Computed values

Task: estimate the PBEsol result for Co2PdNi2 (space group R3m).
Answer: second-order elastic constant C13 125.5 GPa, second-order elastic constant C33 406.7 GPa, second-order elastic constant C44 88.35 GPa, maximum local spin moment 1.802 μB and Voigt-Reuss-Hill Poisson ratio ν_VRH 0.299

Task: estimate the HSE06 + SOC result for holes in MoNiP2 (space group P63/mmc).
Answer: Seebeck coefficient at 900 K and a carrier concentration of 1e+20 cm⁻³ -2 uV/K and Seebeck coefficient at 900 K and a carrier concentration of 1e+21 cm⁻³ 4 uV/K

Q: What does r2SCAN give for Ca3Au2Zn3 (space group Cmcm, #63)?
A: The Ca 3d PDOS at EF (states/eV/Ca atom) is 0.58, the Au 5d PDOS at EF (states/eV/Au atom) is 0.049 and the Zn 3d PDOS at EF (states/eV/Zn atom) is 0.005.

Task: estimate the r2SCAN result for Co4IrS8 (space group C2/m, #12).
Answer: average atomic basin volume of cobalt from Bader analysis 9.0 Å^3, average atomic basin volume of iridium from Bader analysis 15.1 Å^3 and average atomic basin volume of sulfur from Bader analysis 18.7 Å^3

Q: What does r2SCAN with HSE06's shift give for amorphous Te53Ge38Sb9 (remark: a learned potential made the glass; this method failed a lab check: Tauc gap, between like materials)?
A: The calculated band gap energy by the Tauc method is 0.406 eV.

Q: What does r2SCAN+rVV10 give for the Pt(111)–single-layer MoTe2 interface?
A: The work per unit area to rigidly separate the interface is 1.453 J m-2, the sheet-to-surface distance is 2.502 Å, the contact work function is 5.835 eV and the vacuum level shift on adding the 2D layer is -1.359 eV.

Task: estimate the r2SCAN+rVV10 result for amorphous In18Te70Se12 (remark: a learned potential made the glass).
Answer: isochoric specific heat capacity from harmonic phonons at 100 K 0.174 J g⁻¹ K⁻¹, isochoric specific heat capacity from harmonic phonons at 150 K 0.191 J g⁻¹ K⁻¹, isochoric specific heat capacity from harmonic phonons at 200 K 0.198 J g⁻¹ K⁻¹, isochoric specific heat capacity from harmonic phonons at 250 K 0.202 J g⁻¹ K⁻¹, isochoric specific heat capacity from harmonic phonons at 300 K 0.204 J g⁻¹ K⁻¹ and isochoric specific heat capacity from harmonic phonons at 400 K 0.206 J g⁻¹ K⁻¹

Q: What does r2SCAN+rVV10 shifted to the HSE06 gap give for K3Sm2DyS6 (space group C2/m, #12)?
A: The refractive index at 589 nm normal to the ab plane is 2.18, the refractive index along the b axis at 589 nm is 2.32 and the refractive index along the a axis at 589 nm is 2.32.

Q: What does r2SCAN give for a random alloy of Ti0.75Sc0.25Rh3 (space group Pm-3m)?
A: The average Ti–Rh bond length is 2.70 Å and the average Sc–Rh bond length is 2.75 Å.

Task: estimate the r2SCAN result for HgZnS2 (space group I-42d, #122) (for T = 300 K).
Answer: 50% quantile of the κL-weighted phonon frequency distribution for a 100 nm grain size 48 cm-1 and 90% quantile of the κL-weighted phonon frequency distribution for a 100 nm grain size 133 cm-1

Q: What does r2SCAN give for Cu6SnSb (space group Fm-3m, #225)?
A: The dimensionless electron–phonon coupling λel-ph is 0.337 and the conduction-electron mean free path at 300 K is 12.56 nm.

Q: What does r2SCAN give for Ta4Ir5Sb5 (space group I-4)?
A: The modulus of elasticity in shear is 69.3 GPa, the Young's modulus is 183 GPa, the ν is 0.32, the density ρ is 12.9 g cm⁻³, the inverse volume compressibility is 173 GPa and the elastic anisotropy (universal index) is 0.14.

Task: estimate the r2SCAN result for NbMnP2 (space group Pnma, #62) (remark: metallic, and in good metals electrons carry most of the heat).
Answer: K/G 1.42, longitudinal sound velocity 6.66 km/s, transverse sound velocity 4.01 km/s, Debye sound velocity vD 4.44 km/s, TD 540 K and κL,min 1.4 W/(m·K)

Q: What does r2SCAN give for CdBeSe2 (space group Cm)?
A: The maximum longitudinal piezoelectric stress coefficient is 0.16 C/m2, the highest longitudinal piezoelectric charge constant d is 1.9 pC/N, the largest shear piezoelectric modulus d is 3.2 pC/N, the magnitude of the hydrostatic piezoelectric coefficient dh is 0.8 pC/N, the highest longitudinal piezoelectric coefficient g is 22.6 mV m/N and the largest electromechanical coupling k_t² is 0.3 %.

Q: What does BEEF-vdW give for Na2CdGe2S6 (space group Cc)?
A: The calculated energy gap is 2.24 eV.

Task: estimate the PET-MAD-S 1.6+D3(BJ) (machine-learned potential) result for RbCdInCl6 (space group P312, #149).
Answer: lowest ω_opt(Γ) (< 0 if imaginary) 45.77 cm-1

Task: estimate the HSE06 result for the (001) surface of Cd4TeSe3 (space group Pmm2) (ending in half a plane of Cd over 2 Se, from the bulk band edges).
Answer: surface IP 5.68 eV

Task: estimate the PBEsol result for PtAgCu2 (space group I4/mmm).
Answer: B0 181 GPa

Q: What does r2SCAN give for Sc2Se3 (space group Immm, #71) (for T = 300 K)?
A: The κL along a is 9.5 W/(m·K), the lattice thermal conductivity κl in the b direction is 7.8 W/(m·K) and the κL along c is 4.8 W/(m·K).

Task: estimate the HSE06 result for Mg2BeCd3S6 (space group P3m1, #156).
Answer: calculated energy gap 2.63 eV

Q: What does r2SCAN+U give for Pr2NpO4Se (space group R-3m) (remark: 4f moments left out; the magnetic order is undecided)?
A: The magnetic moment per atom is 0.38 Bohr magnetons per atom.

Task: estimate the r2SCAN with HSE06's shift result for amorphous Ti58La22Ge20 oxide (remark: a learned potential made the glass).
Answer: calculated band gap energy by the Tauc method 4.318 eV and refractive index at a wavelength of 633 nm 2.158

Q: What does r2SCAN give for the NaTl-type NaIn(110) surface (outermost layer NaIn, subsurface NaIn)?
A: The WF is 3.31 eV.

Task: estimate the r2SCAN with HSE06 band edges result for a substitutional Si impurity at the N site in Mg4P6N12S (space group I-43m, #217).
Answer: ε(3+/2+) − Ev 0.57 eV, Ec − ε(3+/2+) 5.78 eV, ε(2+/+) − Ev 1.25 eV, Ec − ε(2+/+) 5.10 eV, ε(+/0) − Ev 3.26 eV and Ec − ε(+/0) 3.09 eV

Q: What does r2SCAN give for the 189Os Mössbauer effect in TlFeOsO6 (space group P312, #149)?
A: The osmium isomer shift δIS (rel. to Ir-189 source) is -0.99 mm/s.

Q: What does r2SCAN with HSE06 band edges give for a substitutional N impurity at the C site in MgB12C2 (space group Imma, #74)?
A: The ZPL position for hole capture by a center of charge 0 is 1.66 eV, the dFC (hole capture, initial charge state 0) is 0.50 eV, the average phonon energy ⟨ħω⟩ for hole trapping at a defect of charge 0 is 50 meV, the Huang–Rhys factor (lower bound) for hole capture in the 0 charge state is 9.9, the classical barrier height Eb for nonradiative h⁺ capture at q = 0 is 0.68 eV and the emission maximum assuming radiative hole capture by a center of charge 0 is 1.17 eV.

Task: estimate the N12-SX result for a 2D form of Hf4PtS10 (space group C2/m, #12) (1L).
Answer: surface IP 6.81 eV

Q: What does PET-OMAD-S+D3(BJ) (machine-learned potential) give for ScSbSe3 (space group P21/m) (+2% uniaxial strain along [100])?
A: The lowest ω_opt(Γ) (< 0 if imaginary) is 52.27 cm-1.

Task: estimate the r2SCAN result for a substitutional Pd impurity at the Zr site in amorphous O66.67Zr33.33 (average over sites) (remark: the same calculation in HSE06 failed its lab check; a learned potential made the glass).
Answer: ε(+/0) − Ev 0.32 eV, ε(0/-) − Ev 1.25 eV, ε(-/2-) − Ev 1.52 eV, ε(2-/3-) − Ev 2.98 eV, ε(3-/4-) − Ev 2.83 eV and ε(+/-) − Ev 0.78 eV

Task: estimate the r2SCAN result for Zr67W21Si12 glass (remark: a learned potential made the glass).
Answer: density ρ 8.34 g cm⁻³

Task: estimate the r2SCAN + SOC result for VFePd6 (space group P4/mmm, #123).
Answer: spin magnetisation 0.60 T

Task: estimate the r2SCAN+U+rVV10 result for Ti3TeI4Br3 (space group P3m1, #156).
Answer: me* in the ab plane 6.3 m_e and electron effective mass along c 28 m_e